{"compound": "YScAl2O6", "space_group": "P2_1/c, No. 14", "method": "PET-OMAD-S+D3(BJ) (machine-learned potential)", "volume of the conventional unit cell [Å³]": 221.1, "number of atoms in the cell": 20, "volume per atom [Å³]": 11.06}
{"compound": "SrLuScO4", "space_group": "Cmcm, No. 63", "method": "r2SCAN", "volume of the conventional unit cell (28 atoms) [Å³]": 384.7}